AlB2-type yttrium disilicide (101̄1)/orthorhombic AlInN₂(010) [wurtzite (10-10)] stack by r2SCAN+rVV10 (remark: this method failed a lab check: work of separation) => work of separation 2.14 J/m²
AgBiCdF6 (P-6) by r²SCAN => energy above hull 0.0 meV/atom, cohesive energy 3.53 eV/atom, density 7.67 g/cm³, formation energy with spin-orbit coupling -2.187 eV/atom